crystal	symmetry	case	expt.	functional	result
AgAu2CaZn2	P-3m1	-	-	DFT (PBEsol)	lowest zone-center optical phonon frequency (negative if imaginary) 59.54 cm-1
CaCu5-type Co5Y	-	sheared by +0.75% between the [11-20] and [1-100] axes	unstrained Co5Y (P6/mmm): saturation moment per atom 1.32 μB (0 K)	DFT (PBEsol)	net magnetic moment μ 1.14 μB per atom
BSe	P63/mmc	-	-	LAK	density of states within about 0.2 eV of the Fermi energy 0.167 states/eV per atom; mean Fermi speed 11.24 10⁵ m/s
Ag3TaTe2Se2	Cmm2	-	-	r²SCAN and r²SCAN+rVV10	refractive index for light polarized along the a axis 2.473; refractive index nb (E ∥ b) 2.454; refractive index for light polarized along the c axis 2.410
TiCoRu2Al2	P3m1	-	-	DFT (r2SCAN)	ρ_calc 7.67 g/cm³; E_compound − E_competing phases 7 meV atom⁻¹; cohesion energy 5.60 eV/atom; D(EF) 0.36 per eV per atom
chalcopyrite CuGaSe2	-	missing Se atom	-	DD-RSH-CAM	(+2/0) charge transition level above the VBM 0.53 eV; (+2/0) charge transition level below the CBM 1.48 eV; (0/-1) charge transition level above the VBM 1.62 eV; (0/-1) charge transition level below the CBM 0.39 eV; (-1/-2) charge transition level above the VBM 1.73 eV; (-1/-2) charge transition level below the CBM 0.27 eV
C12H11BrN2O	P-1	-	-	r²SCAN+rVV10 shifted to the HSE06 gap	refractive index at 589 nm in a direction 45° from the b axis 1.69; index of refraction at 35° to the a-axis for a wavelength of 589 nm 1.84; principal refractive index at 589 nm (axis inclined 41° to c) 1.98
TiTa3Nb4	P4/mmm	-	-	DFT (r2SCAN)	d(log moment)/d(log volume) 11.1; bulk modulus B 169 GPa
La2Rh2Zn	P4/mbm	-	-	DFT (r2SCAN)	interband contribution to ε2 at 0.5 eV 81; interband contribution to ε2 at 0.75 eV 44; interband contribution to ε2 at 1 eV 33; interband contribution to ε2 at 1.25 eV 33; interband contribution to ε2 at 1.5 eV 32; interband contribution to ε2 at 2 eV 23
As3La2Rh4Sc	P-4m2	-	-	DFT (r2SCAN)	D(EF) 0.60 per eV per atom
AgBi2Cl8	P-1	-	-	hybrid DFT (HSE06)	max abs(m) in Ag atomic spheres 0.40 μB; max abs(m) in Cl atomic spheres 0.13 μB
Cl8Cs3Hg2K	P-3m1	-	-	r²SCAN+rVV10 shifted to the HSE06 gap	photon energy at which the direct absorption coefficient reaches 1 μm⁻¹ 4.48 eV; calculated absorption onset energy minus bandgap 0.01 eV; photon energy at which the direct absorption coefficient reaches 10 μm⁻¹ 4.93 eV; α_direct at λ = 589 nm 0.00 per μm; theoretical maximum power conversion efficiency of a 0.5 μm thick solar cell from direct absorption 0.0 %